r²SCAN+U run on ZnNiSnO9P2 in No. 62 finished: E_form = -2.08 eV per atom
HSE run on Zr2GaB in R-3m, -1% biaxial strain in the (11-20) plane finished: mean density of states in a window of roughly ±0.2 eV centred on EF = 0.358 states/eV per atom, avg. Fermi velocity vF = 5.752 10⁵ m/s